First-principles data

Rb2LiAlF6 in R-3m, no. 166 was studied in r²SCAN, where its formation energy equals -3.47 eV/atom.

LiMnP in Pnma, no. 62 was studied in r²SCAN+rVV10, where its formation energy equals -0.74 eV/atom.

Li2BaSiS4 in I-42m, no. 121 was studied in r²SCAN+rVV10, where its formation energy equals -1.60 eV/atom.

Within r²SCAN, Tc4Fe2GeSb in R-3m, no. 166 is found to have a formation energy of 0.00 eV/atom.

Li3SbSe4 in P-43m was studied in HSE06, where its formation energy equals -0.85 eV/atom.

KPt2In in I-42d was studied in r²SCAN, where its formation energy equals 0.09 eV/atom.

TiVC2 in P4/mmm was studied in LDA (remark: doubtful: it includes the strain energy of another functional's geometry), where its formation energy equals -0.77 eV/atom.

Within GGA-PBE, half-Heusler TiRuSb in F-43m, no. 216 is found to have a formation energy of -0.43 eV/atom.